{"compound": "hexagonal K4Na2BiSb", "space_group": "P-6m2, hexagonal", "method": "r2SCAN shifted to the HSE06 gap+SOC", "calculated onset above band gap [eV]": 0.40, "onset of direct absorption at 10 per μm [eV]": 1.68, "direct absorption at 589 nm [per μm]": 25, "efficiency of an ideal solar cell 0.5 μm thick by direct absorption [%]": 2.1}
{"compound": "monoclinic Ti5MoN6", "space_group": "C2/m, monoclinic", "method": "r²SCAN", "nearest neighbours (Ti–N) [Å]": 2.07, "nearest neighbours (Mo–N) [Å]": 2.17}
{"compound": "orthorhombic Mg2SiSe4", "space_group": "Pnma, orthorhombic", "system": "Si(Mg) center, lattice site 4a (0 0 0), growth environment most favourable for its incorporation", "method": "r2SCAN with HSE06 band edges", "formation energy with Fermi level at valence band top (charge +2) [eV]": -0.72, "formation energy with Fermi level at valence band top (charge +1) [eV]": 0.23, "formation energy with Fermi level at valence band top (charge 0) [eV]": 1.53, "formation energy with Fermi level at valence band top (charge -1) [eV]": 4.86, "formation energy with Fermi level at valence band top (charge -2) [eV]": 8.08}
{"compound": "monoclinic Ba2RhRuO6", "space_group": "C2/m, monoclinic", "method": "r²SCAN", "energy above hull [meV/atom]": 0.0, "cohesive energy [eV/atom]": 5.27, "density [g/cm³]": 6.94}
{"compound": "tetragonal Y2AgAu3Ga4", "space_group": "P-4m2, tetragonal", "method": "r²SCAN", "permittivity at 633 nm (ε1)": -5.1, "permittivity at 633 nm (ε2)": 14}
{"compound": "monoclinic Nb6Cr", "space_group": "C2/m, monoclinic", "system": "+0.5% uniaxial strain parallel to [100]", "method": "r²SCAN", "lowest optical phonon at the zone centre (negative if imaginary) [cm⁻¹]": 90.97}
{"compound": "cubic BAs", "space_group": "F-43m, cubic", "method": "r²SCAN", "mean linear thermal expansion (1000 K) [ppm/K]": 6.6, "mean linear thermal expansion (1300 K) [ppm/K]": 6.8}
{"compound": "monoclinic Zn2(CO3)S", "space_group": "P2, monoclinic", "method": "r2SCAN+rVV10", "energy above competing phases [meV/atom]": 56, "cohesive energy [eV/atom]": 4.62}